Simulation summary

At the vdW-DF-cx level, orthorhombic ZnSb shows a conventional cell volume of 383.7 Å³ and a number of atoms in the cell of 16. According to r2SCAN+rVV10, Bi₂₄RuSb₇S₄₈ [#1] has a conventional cell volume of 2086 Å³ and a number of formula units Z of 1. At the MACE-MPA-0 (machine-learned potential) level, Ti4CoHg [P4/mmm] shows a conventional cell volume of 98.12 Å³ and a number of atoms in the cell of 6. According to HSE06 hybrid DFT, RaSr2S3 [P-3m1] has a conventional cell volume of 180.8 Å³, a number of formula units Z of 1 and a volume per atom of 30.13 Å³. According to DFT-LDA, MnFe₃ [#123] has a conventional cell volume of 41.47 Å³ and a number of atoms in the cell of 4. At the r2SCAN+rVV10 level, NaAg₂ZnBr₆ [#15] shows a conventional cell volume of 1106 Å³ and a number of atoms in the cell of 40. At the SOGGA level, AuCd2InSe4 [Cm] shows a conventional cell volume of 435.2 Å³ and a number of formula units Z of 2. According to r2SCAN+rVV10, PbCdTeO₆ [#163] has a conventional cell volume (Z = 2) of 237.8 Å³ and a volume per atom of 13.21 Å³. According to DFT (PBEsol), Ta₅Al₂C₃ [#166] has a conventional cell volume (hexagonal axes, 30 atoms) of 405.0 Å³. At the DFT-LDA level, HgMg₂S₂Te [#156] shows a conventional cell volume (Z = 2) of 313.5 Å³. At the GFN1-xTB (tight binding) level, Mo₆InSe₈ Chevrel phase shows a conventional cell volume (hexagonal axes, Z = 3) of 895.1 Å³. According to r2SCAN meta-GGA, Zr2ON2 [Fddd] has a conventional cell volume (80 atoms) of 1122 Å³ and a volume per atom of 14.03 Å³. At the r2SCAN meta-GGA level, WFe₃P₂ [#11] shows a conventional cell volume (Z = 2) of 139.9 Å³. At the MACE-MPA-0 (machine-learned potential) level, Al8SiCN4S2 [Amm2] shows a conventional cell volume (Z = 2) of 445.6 Å³. According to r2SCAN meta-GGA, HfWSiGe [P21/m] has a conventional cell volume (Z = 2) of 129.3 Å³ and a volume per atom of 16.16 Å³. According to EAM (force field), MgFePd₆ [#65] has a conventional cell volume (32 atoms) of 481.2 Å³.